Calculated properties

formula & space group & system & measured & theory & remark & result \\
\hline
MgZn3Se3Te & P3m1 & - & - & PET-MAD-S 1.6 (machine-learned potential) & - & volume per atom 25.1 Å3/atom \\
Sn deposited on InP(100) & - & - & - & r²SCAN & - & interface energy per unit area 0.43 J m-2 \\
tetragonal RhNiP & P4/nmm, no. 129 & Au on the Ni site, 1 in 8 & - & r²SCAN & - & density of states N(E) averaged over approximately E_F ± 0.4 eV 0.237 states/eV per atom \\
BaSnTeO6 & P312 & at 300 K & - & r²SCAN & - & median mean free path Λ of thermal energy carriers 29 nm; median v_g (heat carriers) 2.5 km/s; median relaxation time τ of the heat carriers 13 ps \\
monoclinic PbGe2F6 & C2/m, no. 12 & - & - & LDA & - & min. optical phonon freq. at Γ (imag. as negative) -63.48 cm-1 \\
monoclinic BaPd3Zn9 & C2/m, no. 12 & - & - & r²SCAN & - & Ba 5d PDOS at E_F (states/eV/Ba atom) 1.03; Pd 4d PDOS at E_F (states/eV/Pd atom) 0.20; Zn 3d PDOS at E_F (states/eV/Zn atom) 0.008 \\
orthorhombic CsRbAs & Pmma, no. 51 & - & - & HSE & - & calculated bandgap 0.21 eV \\
rhombohedral Sc6BiO12 & R-3, no. 148 & neutral interstitial Bi, 38-atom cell & - & HSE & doubtful: the average over energy may be far from the value at the Fermi level itself, and can even change the other way & density of states N(E) averaged over approximately E_F ± 0.4 eV 0.066 states/eV per atom \\
L12 TiRh3 & - & +1.2% biaxial strain in the (110) plane & unstrained TiRh3 (Pm-3m): band gap 0 eV (a metal, no gap) & r²SCAN & - & calculated bandgap 0.00 eV \\
baddeleyite-type HfO2 & - & conduction electrons & - & r²SCAN with spin–orbit coupling & - & thermopower at 600 K for a doping level of 1e+18 cm⁻³ -679 uV/K; thermopower at 600 K for a doping level of 1e+19 cm⁻³ -481 uV/K; thermopower at 600 K for a doping level of 1e+20 cm⁻³ -287 uV/K; thermopower at 600 K for a doping level of 1e+21 cm⁻³ -122 uV/K \\
orthorhombic DyTeI & Pmmn, no. 59 & - & - & r²SCAN+rVV10 & - & nearest-neighbour bond length d(Dy–I) 3.03 Å; nearest-neighbour bond length d(Dy–Te) 3.04 Å \\
hexagonal AgCu6Ge & P-6m2, no. 187 & - & - & HSE & doubtful: it includes the strain energy of another functional's geometry & formation energy per atom 0.02 eV/atom \\
cubic LaNiSb & F-43m, no. 216 & - & - & r²SCAN & - & number of 5s electrons per antimony atom in filled states 1.5; mean energy of the filled antimony 5s states measured from the valence band edge -9.11 eV; number of 5p electrons per antimony atom in filled states 3.7; mean energy of the filled antimony 5p states measured from the valence band edge -2.51 eV \\
monoclinic GeCl4 & P2_1/c, no. 14 & - & - & r²SCAN+rVV10 & - & energy above the ground-state hull 0.0 meV per atom; cohesive energy per atom 3.02 eV/atom; crystallographic density D_x 2.53 g/cm³ \\
rhombohedral SrMg2Au2Zn2 & R-3m, no. 166 & - & - & r²SCAN & - & wavelength of the reflectance dip 500 nm; reflectivity at the dip wavelength 48 % \\
orthorhombic VMnNiPt & Pmmm, no. 47 & - & - & r²SCAN & - & shear modulus G 105 GPa; Young's modulus 264 GPa; Poisson's ratio σ 0.26; crystallographic density D_x 11.4 g/cm³; bulk modulus −V(∂P/∂V) 179 GPa; elastic anisotropy index Aᵁ 0.98 \\